DFT results

Calculations on SrHgPb (P63mc) with r2SCAN meta-GGA (remark: metallic, and in good metals electrons carry most of the heat) yield a bulk over shear modulus of 1.69, a longitudinal sound speed of 2.76 km/s, a transverse sound speed of 1.59 km/s, a mean sound speed of 1.76 km/s, a Debye temperature of 168 K and a minimum lattice thermal conductivity of 0.34 W/(m K). With r2SCAN meta-GGA, we obtain for CrRh7 (Fm-3m) (remark: metallic, and in good metals electrons carry most of the heat) a bulk over shear modulus of 1.67, a longitudinal sound speed of 6.29 km/s, a transverse sound speed of 3.63 km/s, a mean sound speed of 4.03 km/s, a Debye temperature of 502 K and a minimum lattice thermal conductivity of 1.3 W/(m K). Calculations on Ca5Te3O14 (Cmce) with r2SCAN meta-GGA yield a bulk over shear modulus of 1.69, a longitudinal sound speed of 6.98 km/s, a transverse sound speed of 4.02 km/s, a mean sound speed of 4.46 km/s, a Debye temperature of 566 K and a minimum lattice thermal conductivity of 1.5 W/(m K). With r2SCAN meta-GGA, we obtain for Ba3ZnNb2O9 (P-3m1) a bulk over shear modulus of 2.06, a longitudinal sound speed of 6.13 km/s, a transverse sound speed of 3.32 km/s, a mean sound speed of 3.71 km/s, a Debye temperature of 461 K and a minimum lattice thermal conductivity of 1.2 W/(m K). With r2SCAN+U, we obtain for Fe(PO4)F (C2/c) a bulk over shear modulus of 0.92, a longitudinal sound speed of 4.61 km/s, a transverse sound speed of 3.07 km/s, a mean sound speed of 3.36 km/s, a Debye temperature of 435 K and a minimum lattice thermal conductivity of 1.1 W/(m K). Calculations on Sc6GeP2Te3 (C2/m) with r2SCAN meta-GGA (remark: metallic, and in good metals electrons carry most of the heat) yield a bulk over shear modulus of 1.49, a longitudinal sound speed of 5.58 km/s, a transverse sound speed of 3.32 km/s, a mean sound speed of 3.67 km/s, a Debye temperature of 388 K and a minimum lattice thermal conductivity of 0.86 W/(m K). With r2SCAN+rVV10, we obtain for BaYCuSe3 (Cmcm) a bulk over shear modulus of 1.84, a longitudinal sound speed of 4.01 km/s, a transverse sound speed of 2.25 km/s, a mean sound speed of 2.50 km/s, a Debye temperature of 253 K and a minimum lattice thermal conductivity of 0.55 W/(m K). With r2SCAN meta-GGA, we obtain for Ag2BiZnF8 (P2/m) a bulk over shear modulus of 2.15, a longitudinal sound speed of 3.00 km/s, a transverse sound speed of 1.61 km/s, a mean sound speed of 1.80 km/s, a Debye temperature of 221 K and a minimum lattice thermal conductivity of 0.59 W/(m K). With r2SCAN meta-GGA, we obtain for Pd4CuInP (P4/mmm) (remark: metallic, and in good metals electrons carry most of the heat) a bulk over shear modulus of 3.53, a longitudinal sound speed of 4.76 km/s, a transverse sound speed of 2.16 km/s, a mean sound speed of 2.44 km/s, a Debye temperature of 293 K and a minimum lattice thermal conductivity of 0.82 W/(m K). Calculations on NbNi4Rh (F-43m) with r2SCAN meta-GGA (remark: metallic, and in good metals electrons carry most of the heat) yield a bulk over shear modulus of 1.95, a longitudinal sound speed of 6.43 km/s, a transverse sound speed of 3.55 km/s, a mean sound speed of 3.96 km/s, a Debye temperature of 514 K and a minimum lattice thermal conductivity of 1.4 W/(m K). Calculations on Sc4NiRh2Ag (R-3m) with r2SCAN meta-GGA (remark: metallic, and in good metals electrons carry most of the heat) yield a bulk over shear modulus of 3.06, a longitudinal sound speed of 5.14 km/s, a transverse sound speed of 2.45 km/s, a mean sound speed of 2.76 km/s, a Debye temperature of 319 K and a minimum lattice thermal conductivity of 0.84 W/(m K). Calculations on ordered Sr0.5Ca0.5Au5 (Pmmm) with r2SCAN meta-GGA (remark: metallic, and in good metals electrons carry most of the heat) yield a bulk over shear modulus of 3.85, a longitudinal sound speed of 3.23 km/s, a transverse sound speed of 1.42 km/s, a mean sound speed of 1.60 km/s, a Debye temperature of 173 K and a minimum lattice thermal conductivity of 0.44 W/(m K). With r2SCAN meta-GGA, we obtain for Mn3Ga4 (C2/m) (remark: metallic, and in good metals electrons carry most of the heat) a bulk over shear modulus of 2.01, a longitudinal sound speed of 4.37 km/s, a transverse sound speed of 2.39 km/s, a mean sound speed of 2.66 km/s, a Debye temperature of 318 K and a minimum lattice thermal conductivity of 0.82 W/(m K). With r2SCAN+rVV10, we obtain for Ba4SnSb4 (P42/nmc) a bulk over shear modulus of 2.01, a longitudinal sound speed of 3.25 km/s, a transverse sound speed of 1.77 km/s, a mean sound speed of 1.98 km/s, a Debye temperature of 171 K and a minimum lattice thermal conductivity of 0.32 W/(m K). With r2SCAN+U, we obtain for MnTeO4 (P21/c) a bulk over shear modulus of 1.85, a longitudinal sound speed of 6.61 km/s, a transverse sound speed of 3.71 km/s, a mean sound speed of 4.13 km/s, a Debye temperature of 539 K and a minimum lattice thermal conductivity of 1.5 W/(m K). With r2SCAN meta-GGA, we obtain for Nb3Fe8In (P3m1) (remark: metallic, and in good metals electrons carry most of the heat) a bulk over shear modulus of 1.84, a longitudinal sound speed of 5.58 km/s, a transverse sound speed of 3.13 km/s, a mean sound speed of 3.49 km/s, a Debye temperature of 433 K and a minimum lattice thermal conductivity of 1.1 W/(m K).